First-principles data

VASP (LDA) gives a sample of Si with an initial P concentration of 7×10²⁰ cm⁻³ in the top 20 nm and a background In concentration of 1×10¹⁸ cm⁻³, held at 1250 °C for 0.0033 seconds a sheet rho of 200 Ω/sq and an active surface doping concentration of 43.1 10¹⁹ cm⁻³.